When iron mononitride (FeN) (I4/mmm, no. 139) is calculated with PBEsol+DMFT, the electronic heat capacity coefficient γ is 72.52 mJ/(mol K²). When tricobalt carbide (Co$_{3}$C) (R$\bar{3}$c, no. 167) is calculated with PBEsol+DMFT, the electronic heat capacity coefficient γ is 45.20 mJ/(mol K²).